First-principles data

[MACE-MPA-0 (machine-learned potential)] AlNiRuMn (No. 216): unit cell volume = 207.8 Å³, number of formula units Z = 4, volume per atom = 12.98 Å³
[DFT (PBEsol)] Au7CuAl2 (I4/mmm): volume of the conventional unit cell = 342.6 Å³, number of formula units Z = 2